{"compound": "Zn2STe", "space_group": "R3m", "system": "+0.75% biaxial strain in the (0001) plane", "method": "GGA-PBEsol", "strain normal to the (0001) plane [%]": -0.449}
{"compound": "calcium magnesium nitride (CaMg₂N₂)", "space_group": "P3̄m1, trigonal", "system": "(0001)-plane biaxial strain: -2.4%", "method": "GGA-PBEsol", "strain normal to the (0001) plane [%]": 1.663}
{"compound": "wurtzite ZnO", "space_group": "P63mc", "system": "+2.4% biaxial strain in the (0001) plane", "method": "GGA-PBEsol", "strain normal to the (0001) plane [%]": -2.600}
{"compound": "Ga₂Y", "space_group": "P6/mmm, hexagonal", "system": "(0001)-plane biaxial strain: +3.6%", "method": "GGA-PBEsol", "strain normal to the (0001) plane [%]": -7.609}
{"compound": "ScGaN2", "space_group": "P3m1", "system": "+2% biaxial strain in the (0001) plane", "method": "GGA-PBEsol", "strain normal to the (0001) plane [%]": -2.801}
{"compound": "InAlP2", "space_group": "P3m1", "system": "-3% biaxial strain in the (0001) plane", "method": "GGA-PBEsol", "strain normal to the (0001) plane [%]": 1.680}
{"compound": "ordered Sc₀.₅Al₀.₅N", "space_group": "P3m1, trigonal", "system": "(0001)-plane biaxial strain: -1.5%", "method": "GGA-PBEsol", "strain normal to the (0001) plane [%]": 2.094}
{"compound": "ordered Ga₀.₅Al₀.₅N", "space_group": "P3m1, trigonal", "system": "(0001)-plane biaxial strain: +2%", "method": "GGA-PBEsol", "strain normal to the (0001) plane [%]": -1.037}
{"compound": "α-magnesium antimonide", "system": "(0001)-plane biaxial strain: -3%", "method": "r²SCAN", "strain normal to the (0001) plane [%]": 1.524}
{"compound": "HfSiC2", "space_group": "R3m", "system": "+1% biaxial strain in the (0001) plane", "method": "GGA-PBEsol", "strain normal to the (0001) plane [%]": -0.534}
{"compound": "CNNaO", "space_group": "R3m, rhombohedral", "system": "(0001)-plane biaxial strain: +1.5%", "method": "r²SCAN", "strain normal to the (0001) plane [%]": -0.698}
{"compound": "1T-palladium ditelluride", "system": "(0001)-plane biaxial strain: +0.8%", "method": "GGA-PBEsol", "strain normal to the (0001) plane [%]": -0.910}
{"compound": "AlN₃ScY", "space_group": "P3m1, trigonal", "system": "(0001)-plane biaxial strain: -1%", "method": "GGA-PBEsol", "strain normal to the (0001) plane [%]": 0.452}
{"compound": "KS₂Y", "space_group": "R3̄m, rhombohedral", "system": "(0001)-plane biaxial strain: +0.75%", "method": "GGA-PBEsol", "strain normal to the (0001) plane [%]": -0.501}
{"compound": "AlNTi₂", "space_group": "P6₃/mmc, hexagonal", "system": "(0001)-plane biaxial strain: -2%", "method": "GGA-PBEsol", "strain normal to the (0001) plane [%]": 1.242}
{"compound": "ordered Si₀.₅Sn₀.₅", "space_group": "P6̄m2, hexagonal", "system": "(0001)-plane biaxial strain: +2.25%", "method": "r²SCAN", "strain normal to the (0001) plane [%]": -0.627}
{"compound": "AlCTi₂ MAX phase", "space_group": "P6₃/mmc, hexagonal", "system": "(0001)-plane biaxial strain: +1%", "method": "GGA-PBEsol", "strain normal to the (0001) plane [%]": -0.445}
{"compound": "α-Ti", "space_group": "P63/mmc", "system": "-1.5% biaxial strain in the (0001) plane", "method": "GGA-PBEsol", "strain normal to the (0001) plane [%]": 1.260}
{"compound": "BeSe₂Zn", "space_group": "R3m, rhombohedral", "system": "(0001)-plane biaxial strain: +1.5%", "method": "GGA-PBEsol", "strain normal to the (0001) plane [%]": -0.784}
{"compound": "alpha-N₂SZr₂", "system": "(0001)-plane biaxial strain: -1.5%", "method": "GGA-PBEsol", "strain normal to the (0001) plane [%]": 1.191}
{"compound": "delafossite cuprous aluminate", "space_group": "R3̄m, rhombohedral", "system": "(0001)-plane biaxial strain: -1%", "method": "GGA-PBEsol", "strain normal to the (0001) plane [%]": 0.323}
{"compound": "ordered Mg₀.₅Zn₀.₅Se", "space_group": "R3̄m, rhombohedral", "system": "(0001)-plane biaxial strain: +1%", "method": "GGA-PBEsol", "strain normal to the (0001) plane [%]": -0.652}
{"compound": "α-zirconium", "space_group": "P6₃/mmc, hexagonal", "system": "(0001)-plane biaxial strain: -1%", "method": "GGA-PBEsol", "strain normal to the (0001) plane [%]": 0.904}
{"compound": "hexagonal LaCl3", "space_group": "P63/m", "system": "-4.5% biaxial strain in the (0001) plane", "method": "GGA-PBEsol", "strain normal to the (0001) plane [%]": 4.018}
{"compound": "magnesium germanium nitride (MgGeN₂)", "space_group": "P3m1, trigonal", "system": "(0001)-plane biaxial strain: +1.6%", "method": "GGA-PBEsol", "strain normal to the (0001) plane [%]": -0.785}
{"compound": "calcium cyanamide (CaCN₂)", "space_group": "R3̄m, rhombohedral", "system": "(0001)-plane biaxial strain: +1.5%", "method": "GGA-PBEsol", "strain normal to the (0001) plane [%]": -0.798}
{"compound": "RbS₂Y", "space_group": "R3̄m, rhombohedral", "system": "(0001)-plane biaxial strain: -2%", "method": "GGA-PBEsol", "strain normal to the (0001) plane [%]": 1.261}
{"compound": "2H-SiC", "space_group": "P63mc", "system": "+1.5% biaxial strain in the (0001) plane", "method": "GGA-PBEsol", "strain normal to the (0001) plane [%]": -0.294}
{"compound": "AlBaGeH", "space_group": "P3m1, trigonal", "system": "(0001)-plane biaxial strain: -2%", "method": "GGA-PBEsol", "strain normal to the (0001) plane [%]": 1.684}
{"compound": "boron subphosphide (B₆P)", "space_group": "R3̄m, rhombohedral", "system": "(0001)-plane biaxial strain: +2.4%", "method": "GGA-PBEsol", "strain normal to the (0001) plane [%]": -0.874}
{"compound": "layered LiO₂Rh", "system": "(0001)-plane biaxial strain: -1%", "method": "GGA-PBEsol", "strain normal to the (0001) plane [%]": 0.960}
{"compound": "CaCd₂P₂", "space_group": "P3̄m1, trigonal", "system": "(0001)-plane biaxial strain: +1.2%", "method": "GGA-PBEsol", "strain normal to the (0001) plane [%]": -0.827}